First-principles data

Task: estimate the r2SCAN+rVV10 with HSE06 band edges result for interstitial Te in Zn3TeSe2 in Cc.
Answer: double donor level (+1/+2) above E_v 0.24 eV and double donor level (+1/+2) below E_c 2.04 eV

Q: What does HSE06 give for Ga3AlPSb3 in R3m, No. 160?
A: The calculated E_gap is 0.00 eV.

Q: What does r2SCAN give for the 155Gd Mössbauer spectrum of gadolinium oxide fluoride (GdOF) in P4/nmm, No. 129?
A: The Gd isomer shift relative to the SmPd3 source is 0.55 mm/s, the Gd Mössbauer quadrupole coupling constant e²qQ is 3.07 mm/s, the electric field gradient V_zz at Gd is 6.98 ×10²¹ V/m² and the EFG asymmetry parameter η at the Gd site is 0.00.

Q: What does r2SCAN+U shifted to the HSE06 gap give for Sn3MoF9 in Cc, No. 9?
A: The principal index of refraction at λ = 589 nm with vibration direction 52° from c is 1.73, the 589 nm refractive index along an indicatrix axis inclined at 33° to a is 1.76 and the RI at 589 nm (along b) is 1.85.

Task: estimate the PET-OMat-S+D3(BJ) (machine-learned potential) result for GeBiSe3 in P-31m, No. 162.
Answer: bulk modulus 24 GPa

Task: estimate the MACE-MPA-0 (machine-learned potential) result for NpCuNO in P4/nmm.
Answer: V/N 12.2 Å^3/atom

Q: What does r2SCAN+D3(BJ) give for NaPVO4 in I-4?
A: The magnetization M is 0.43 μB per atom.

Task: estimate the r2SCAN result for CaZnAl in Pnma, No. 62.
Answer: n(Zn 3d) per atom summed over filled states 10, Zn 3d-band center vs. E_F (occupied states) -7.36 eV, n(Al 3p) per atom summed over filled states 3.3 and Al 3p-band center vs. E_F (occupied states) -2.01 eV

Task: estimate the r2SCAN result for Hf3TiN2 in Amm2.
Answer: ρ 11.60 g/cm³, E_hull (compound itself excluded from the hull) 33 meV per atom, cohesive energy (E_coh) 6.96 eV per atom and DOS at the Fermi level 0.42 per eV per atom

Task: estimate the r2SCAN result for a (100) slab of Ti3MoN4 in Pm-3m, No. 221.
Answer: γ_surf 1.34 J/m^2

Task: estimate the r2SCAN result for SiBCP in R3m, No. 160.
Answer: formation enthalpy -0.28 eV per atom

Task: estimate the r2SCAN result for Ca2Au15In2 in R-3m.
Answer: calcium 3d density of states at the Fermi energy per eV per calcium atom 0.28, gold 5d density of states at the Fermi energy per eV per gold atom 0.11, indium 5s density of states at the Fermi energy per eV per indium atom 0.065 and indium 5p density of states at the Fermi energy per eV per indium atom 0.87

Q: What does r2SCAN give for Ga4As3N in P-43m, No. 215 (at 600 K) (remark: metallic, and in good metals electrons carry most of the heat; the lattice part leaves out scattering by electrons, so may be too high)?
A: The κ_ph is 9.5 W/m-K, the isotopically pure lattice thermal conductivity is 9.5 W/m-K, the lattice thermal conductivity κ_L for 100 nm grains is 5.4 W/m-K, the thermal diffusivity of the lattice is 4.6 mm²/s, the C_V is 2.08 MJ/(m³ K) and the specific-heat-weighted anharmonic phonon linewidth in percent of frequency is 1.7.

Q: What does r2SCAN give for La3Pt4Al2 in C2/m, No. 12?
A: The spectral width of the hyperbolic regime is 0.00 eV and the average interband contribution to Im(ε) in the 800–2500 nm range is 37.

Q: What does r2SCAN+U give for K2TlFeF6 in P21/c, No. 14?
A: The E_hull is 19 meV per atom, the ρ is 4.34 g/cm³ and the formation energy with SOC is -2.680 eV per atom.

Q: What does r2SCAN give for Ge5Sn in I-4m2, No. 119?
A: The V/N is 24.8 Å^3/atom.

Task: estimate the PBE+D3 result for NaBa4Sb3O12 in Im-3m, No. 229.
Answer: static ε_r 26.8
Experiment gives it a static permittivity of 14.8 (cubic, at 1 MHz).

Task: estimate the r2SCAN+U result for NaYCoWO6 in P21, No. 4.
Answer: electric field gradient V_zz at Na -0.73 ×10²¹ V/m², EFG asymmetry parameter η at the Na site 0.63, modulus of the sodium nuclear quadrupole coupling e²Qq/h 1.84 MHz, highest-frequency Na NQR line 0.979 MHz, electric field gradient V_zz at Y -5.73 ×10²¹ V/m² and EFG asymmetry parameter η at the Y site 0.48

Task: estimate the r2SCAN result for Y3AsP2 in I4/mmm, No. 139.
Answer: average Bader volume per Y atom 15.2 Å^3, average Bader volume per As atom 32.6 Å^3 and average Bader volume per P atom 31.5 Å^3

Task: estimate the r2SCAN result for a (10-11) slab of AgScSe2 in P-3m1, No. 164.
Answer: γ_surf 0.40 J/m^2

Q: What does HSE06 give for MgGa2SiAs4 in I-42m?
A: The optical permittivity ε_opt is 9.82, the refraction index is 3.13, the birefringence δ is 0.038, the below-gap reflectance is 0.266 and the α_e is 32.9 Å³ per formula unit.

Q: What does r2SCAN give for MnAu3Zn in P21/m, No. 11?
A: The EFG asymmetry parameter η at the Mn site is 0.98, the modulus of the manganese nuclear quadrupole coupling e²Qq/h is 3.36 MHz, the highest-frequency Mn NQR line is 0.890 MHz, the electric field gradient V_zz at Zn is 0.75 ×10²¹ V/m² and the EFG asymmetry parameter η at the Zn site is 0.04.

Task: estimate the r2SCAN result for LiGaSnF6 in P312.
Answer: bulk modulus 66 GPa

Task: estimate the r2SCAN result for Ti2SiN in P63/mmc, No. 194.
Answer: nearest-neighbour bond length d(Ti–N) 2.09 Å and nearest-neighbour bond length d(Ti–Si) 2.64 Å